At the rev-vdW-DF2 level, ZnCdTe<sub>2</sub> in R3m, rhombohedral shows a net moment of 0.00 μB/formula unit.

At the r2SCAN level, Zr5PtGa2 in I4/mcm shows a total magnetization per formula unit of 0.00 μ_B.

At the r2SCAN level, ZnPtO2 in Pmmm shows a magnetic moment per formula unit of 0.00 μB.

According to r2SCAN, NiAl3SiN5 in P2221 has a magnetic moment of 0.00 μB per formula unit.

According to PBE, FeSb3 in Im-3 (remark: other calculations of this phase find no net moment) has a total magnetic moment of 1.0 μB/formula unit.

At the r²SCAN+rVV10 level, perovskite dysprosium orthogallate (remark: 4f moments left out) shows a total magnetic moment per formula unit of 0.00 μB.

According to r2SCAN, Tc<sub>3</sub>PaB<sub>2</sub> in P6/mmm, hexagonal has a M<sub>tot</sub> of 0.00 μB per formula unit.

According to PBE, KB<sub>2</sub>H<sub>7</sub> in Imm2, orthorhombic has a magnetic moment of 0.00 μB per formula unit.

At the r2SCAN level, Ir<sub>6</sub>LaK<sub>3</sub>O<sub>19</sub> in R3, rhombohedral shows a magnetic moment per formula unit of 0.00 μB.

According to PBE, OsSeS in P2<sub>1</sub>3, cubic has a magnetic moment of 0.00 μB/formula unit.

At the PBE level, Dion–Jacobson Ta<sub>3</sub>Ba<sub>2</sub>CsO<sub>10</sub> shows a net magnetic moment of 0.00 μB/formula unit.

At the optB88-vdW level, Fe7Co5Ni2 in Cmmm (remark: another spin order may be lower) shows a magnetic moment of 28.95 μB/formula unit.